hybrid DFT (HSE06) gives rhombohedral MgBe2O3 (magnesium beryllium oxide) (R3m, no. 160) a net moment per formula unit of 0.00 μB.
DFT (r2SCAN) gives rhombohedral Hg3WO6 (mercury tungsten oxide) (R-3, no. 148) a net magnetic moment of 0.00 μB/formula unit.
hybrid DFT (HSE06) gives tetragonal Sc2ZrCo3 intermetallic (P4/mmm, no. 123) (remark: another spin order may be lower) a total magnetic moment of 1.29 μB/formula unit.
hybrid DFT (HSE06) gives trigonal AlYTeO6 (P312, no. 149) a total spin moment per formula unit of 0.00 μB.
DFT (r2SCAN) gives tetragonal K3Ir2O7 (potassium iridium oxide) (I4/mmm, no. 139) a magnetic moment of 0.00 μB per formula unit.
optB86b-vdW gives BCl3 (P63/m) a total spin moment per formula unit of 0.00 μB.
r²SCAN+rVV10 predicts that monoclinic C18H19I2FeN6O3S2 (Cc, no. 9) (remark: doubtful: the run may have ended in a false, metastable or unconverged electronic or spin state; another spin order may be lower) has a magnetic moment of 5.00 μB per formula unit.
r²SCAN+rVV10 predicts that FeMn2SnO6 (R3) (remark: not the ground state) has a magnetic moment per formula unit of 12.95 μB.
DFT (r2SCAN) predicts that triclinic LiGaMo2O8 (lithium gallium molybdenum oxide) (P-1, no. 2) has a total spin moment per formula unit of 0.00 μB.
DFT (r2SCAN) gives Ti6V6Cr2Cu (Fmmm) (remark: doubtful; another spin order may be lower) a total spin moment per formula unit of 6.45 μB.
DFT (r2SCAN) predicts that orthorhombic AlTaO4 (aluminium tantalate) (Pbcn, no. 60) has a net magnetisation per formula unit of 0.00 μB.
r²SCAN+rVV10 predicts that rhombohedral CsNa2Ag3Sb2 (cesium sodium silver antimonide) (R-3m, no. 166) has a total spin moment of 0.00 μB/formula unit.
r²SCAN+rVV10 gives trigonal Li2Sr4Mg6N7 (lithium strontium magnesium nitride) (P-3m1, no. 164) a total magnetic moment of 0.00 μB/formula unit.
r²SCAN+rVV10 predicts that BiRhSe (Pbca) has a total moment μ_tot of 0.00 μB per formula unit.
DFT (r2SCAN) predicts that cubic SnCs2GeI6 (Fm-3m, no. 225) has a total spin moment of 0.00 μB/formula unit.
DFT (LDA) gives trigonal IrNiCoCu intermetallic (P3m1, no. 156) (remark: another spin order may be lower) a total moment μ_tot of 2.45 μB per formula unit.
AM05 predicts that MnCo4Ga5 (P4/mmm) (remark: other calculations of this phase find no net moment) has a total magnetic moment of 2.34 μB per formula unit.
r²SCAN+rVV10 predicts that tetragonal Ca2BiBr (calcium bismuth bromide) (I41/amd, no. 141) has a magnetic moment per formula unit of 0.00 μB.
DFT (PBE) gives tetragonal Cr2Cu2C (chromium copper carbide) (P4/mmm, no. 123) (remark: not the ground state; doubtful) a net magnetic moment of 1.93 μB/formula unit.
DFT (r2SCAN) gives orthorhombic TaMoB3 (tantalum molybdenum boride) (Cmcm, no. 63) a total spin moment of 0.00 μB/formula unit.
DFT (r2SCAN) predicts that orthorhombic Y2AlTe (yttrium aluminum telluride) (Cmcm, no. 63) has a magnetic moment of 0.00 μB per formula unit.
DFT (LDA) gives tetragonal ZnFeSe2 (zinc iron selenide) (P-4m2, no. 115) (remark: not the ground state) a total spin moment of 3.85 μB/formula unit.
DFT (r2SCAN) gives monoclinic NaCrF4 (sodium chromium fluoride) (P21/c, no. 14) a magnetic moment of 0.00 μB per formula unit.
r²SCANh predicts that trigonal Mg3N2 (magnesium nitride) (P-3m1, no. 164) has a total magnetic moment of 0.00 μB/formula unit.
HISS gives ZrCuAl (Imma) a net magnetic moment of 1.25 μB per formula unit.
DFT (r2SCAN) gives Al2CN (R-3m) a magnetic moment of 0.00 μB per formula unit.
DFT (r2SCAN) predicts that triclinic LiCoPO5H (P-1, no. 2) has a total magnetic moment of 0.00 μB/formula unit.
r²SCAN+rVV10 predicts that monoclinic Na2TaNiSe4 (sodium tantalum nickel selenide) (C2/c, no. 15) has a net magnetisation per formula unit of 0.00 μB.
DFT (r2SCAN) gives monoclinic Gd5Te7 (gadolinium telluride) (C2/m, no. 12) (remark: the magnetic order is undecided) a total magnetic moment of 7.09 μB/formula unit.
r²SCAN+rVV10 predicts that hexagonal LuTe (lutetium monotelluride) (P63/mmc, no. 194) has a magnetic moment of 0.00 μB/formula unit.
r²SCAN+rVV10 predicts that hexagonal YPt2Pb intermetallic (P63/mmc, no. 194) has a magnetic moment of 0.00 μB per formula unit.
hybrid DFT (HSE06) predicts that monoclinic Mn5Ge2 (manganese germanide) (C2/c, no. 15) (remark: another spin order may be lower) has a magnetic moment of 19.17 μB per formula unit.